- Sr3LaV2O8 (space group Amm2): HSE06 hybrid DFT sizes of the largest moments within atomic spheres (V) 1.41 μB
- Al2PAs (space group P-4m2), at 8 GPa: PBE0-1/3 calculated smallest direct gap 3.174 eV
- InGeF7 (space group P21): r2SCAN meta-GGA (remark: signs depend on the cell's orientation) piezoelectric strain coefficient (d34) 0.1 pC/N, piezoelectric strain coefficient (d36) 2.7 pC/N
- SrPt2In3 (space group Cmcm): r2SCAN meta-GGA formation energy -0.7 eV/atom
- BaGeV2O8 (space group C2/m): HSE06 hybrid DFT electronic permittivity 3.42, refractive index 1.85, birefringence 0.066, reflectance below the gap 0.089, electronic polarisability 18.7 Å³ per formula unit
- MnTi(PO4)2 (space group P21/m), at 300 K: r2SCAN+U lattice thermal conductivity 5.6 W/(m K), isotopically pure lattice thermal conductivity 5.6 W/(m K), lattice thermal conductivity in 100 nm grains 3.8 W/(m K), lattice thermal diffusivity 2.5 mm²/s, isochoric heat capacity 2.23 MJ/(m³ K), heat capacity weighted anharmonic linewidth percent of frequency 1.8
- Mo6GeSi (space group Pm-3): r2SCAN meta-GGA electrons per atom (filled shells, Si 3p) 2.8, band centre from the Fermi level (filled shells, Si 3p) -4.43 eV
- La10US16 (space group P-4): r2SCAN meta-GGA states at the Fermi level 0.33 per eV per atom
- Pb2ZrTiO6 (space group P4mm): r2SCAN meta-GGA field gradient Vzz (Pb) -5.71 ×10²¹ V/m², field gradient's asymmetry (Pb) 0.59, field gradient Vzz (Zr) 1.38 ×10²¹ V/m², field gradient's asymmetry (Zr) 0.00, quadrupole coupling size (Zr) 5.85 MHz, highest NQR line (Zr) 1.76 MHz
- RhPt4Al5 (space group P4/mmm): PET-OMat-S (machine-learned potential) bulk modulus 182 GPa
- CaPt2 (space group P63/mmc), (10-10) surface, 4.6 Å film: SevenNet-l3i5 (machine-learned potential) surface energy 1.1 J/m2
- RbK2AgF4 (space group Cmcm): r2SCAN meta-GGA electron mass (along b) 0.63 m_e, electron mass (along a) 0.64 m_e, electron mass (along c) 0.74 m_e